rhombohedral Na3Tl3CaI8 in R-3m, no. 166 was studied in r2SCAN+rVV10, where its isochoric specific heat at 298 K equals 0.212 J/(g K).
tetragonal MgRu3Si2 in P4/mmm, no. 123 was studied in DFT (r2SCAN), where its wavelength (dip in reflectance) equals 630 nm and its reflectance (dip in reflectance) equals 32 %.
Within hybrid DFT (HSE06), tetragonal BaRu2C2 in I4/mmm, no. 139 is found to have a lowest optical phonon at the zone centre (negative if imaginary) of 70.32 cm⁻¹.
Within r2SCAN+rVV10, S50Sb27Se18Ge5 glass (remark: a learned potential made the glass; this method failed its lab check; its conductivities tend to be low) is found to have a Allen-Feldman thermal conductivity (100 K) of 0.151 W/(m K), a Allen-Feldman thermal conductivity (150 K) of 0.163 W/(m K), a Allen-Feldman thermal conductivity (200 K) of 0.168 W/(m K), a Allen-Feldman thermal conductivity (250 K) of 0.171 W/(m K), a Allen-Feldman thermal conductivity (400 K) of 0.175 W/(m K) and a Allen-Feldman thermal conductivity (500 K) of 0.176 W/(m K).
GaS in C2/m was studied in DFT (r2SCAN) (remark: doubtful: it includes the strain energy of another functional's geometry), where its energy of formation equals -0.76 eV per atom. Experiment gives GaS (P63/mmc) a formation enthalpy of -209.2 kJ/mol, or -1.0841 eV/atom (298 K).
tetragonal C8H8Cl2CoN4 in I4122, no. 98 was studied in r2SCAN+rVV10 and HSE06, where its largest longitudinal e equals 0.00 C/m², its largest longitudinal d equals 0.0 pC/N, its size of hydrostatic d equals 0.0 pC/N, its largest longitudinal g equals 0.0 mV m/N, its largest thickness coupling k2 equals 0.0 % and its largest shear thickness coupling k2 equals 0.1 %.
Within r2SCAN with spin–orbit coupling, rhombohedral CoPd in R-3m, no. 166 is found to have a magnetic anisotropy constant of 2.98 MJ/m³, a magnetic anisotropy energy of 0.49 meV per magnetic atom, a magnetic anisotropy field of 7.5 T, a magnetic hardness parameter of 1.94, a bound on the energy product of 197 kJ/m³ and a spin magnetisation of 1.00 T. In experiments on CoPd (Fm-3m), the saturation moment per atom is 1.16 μB (extrapolated to 0 K and infinite field, magnetic induction).
orthorhombic YMg4Co in Pmma, no. 51 was studied in DFT (r2SCAN), where its elastic constant (C44) equals 41.9 GPa, its elastic constant (C55) equals 33.7 GPa and its elastic constant (C66) equals 54.4 GPa.
GaGeV8S16 in P-4m2 was studied in DFT (r2SCAN), where its gap slope with pressure equals 12.6 meV/GPa, its calculated gap slope with log volume equals -0.90 eV, its log moment slope with log volume equals 1.03 and its hydrostatic bulk modulus equals 71.7 GPa.
hexagonal Y2O2Se in P63/mmc, no. 194 was studied in DFT (r2SCAN), where its electron density of states mass equals 1.0 m_e, its effective density of conduction states at 300 K equals 2.7e+19 per cm³, its distance to the next conduction band equals 0.39 eV, its hole mass equals 0.98 m_e, its hole density of states mass equals 2.0 m_e and its effective density of valence states at 300 K equals 7.1e+19 per cm³.
trigonal InAlAs2 in P3m1, no. 156 was studied in DFT (PBEsol), where its volume equals 25.4 Å³ per atom.
Na2SrZrCl8 in P2/m was studied in r2SCAN+rVV10, where its field gradient Vzz (Na) equals 0.59 ×10²¹ V/m², its field gradient's asymmetry (Na) equals 0.29, its quadrupole coupling size (Na) equals 1.48 MHz, its highest NQR line (Na) equals 0.751 MHz, its field gradient Vzz (Sr) equals -10.6 ×10²¹ V/m² and its field gradient's asymmetry (Sr) equals 0.56.